Simulation summary

Q: What does r2SCAN give for NiK2As2 (No. 63)?
A: The volume of the conventional unit cell (20 atoms) is 527.8 Å³ and the volume per atom is 26.39 Å³.

Q: What does rev-vdW-DF2 give for AuCl (I41/amd)?
A: The unit cell volume is 402.1 Å³ and the number of formula units Z is 8.

Task: estimate the r2SCAN result for V2SrO4 (No. 59).
Answer: unit-cell volume (28 atoms) 354.2 Å³

Q: What does r2SCAN give for Pb3Sr3KCl13 (No. 146)?
A: The unit cell volume (hexagonal axes) is 1828 Å³ and the number of atoms in the cell is 60.

Q: What does r2SCAN give for ZnFe8 (No. 139)?
A: The cell volume V (18 atoms) is 214.7 Å³.

Task: estimate the r2SCAN result for MgC2O4 (P21/c).
Answer: unit cell volume (Z = 2) 140.7 Å³ and volume per atom 10.05 Å³

Q: What does r²SCAN+rVV10 give for Cs3AgMg2Br8 (P-3m1)?
A: The conventional cell volume (Z = 1) is 503.4 Å³ and the volume per atom is 35.96 Å³.

Task: estimate the PET-OMAD-S (machine-learned potential) result for AlTi12Si5C6 (No. 189).
Answer: volume of the conventional unit cell 305.5 Å³ and number of atoms in the cell 24

Q: What does r²SCAN+rVV10 give for InReO4 (I41/a)?
A: The cell volume (24 atoms) is 401.0 Å³.

Task: estimate the r²SCAN+U result for MnTlPO4 (No. 173).
Answer: cell volume 229.9 Å³ and number of formula units Z 2

Q: What does PBEsol give for TaAl2 (Cmcm)?
A: The volume of the conventional unit cell (12 atoms) is 192.7 Å³.

Task: estimate the r2SCAN result for BeNbC (No. 187).
Answer: cell volume V 28.14 Å³ and number of formula units Z 1

Task: estimate the PET-OMAD-S (machine-learned potential) result for Ge7Si3 (R3m).
Answer: unit-cell volume (hexagonal axes, 30 atoms) 654.9 Å³

Task: estimate the SevenNet-l3i5 (machine-learned potential) result for LaCoSb (I41md) (remark: doubtful: it relaxed to a cell whose proportions differ from the given one's by over 8%).
Answer: unit cell volume 284.5 Å³, number of formula units Z 4 and volume per atom 23.71 Å³

Task: estimate the r2SCAN result for BaThO3 (Imma).
Answer: conventional cell volume (20 atoms) 367.0 Å³

Q: What does PET-OMat-S (machine-learned potential) give for Au2CaSr (No. 38)?
A: The volume of the conventional unit cell is 224.4 Å³ and the number of formula units Z is 2.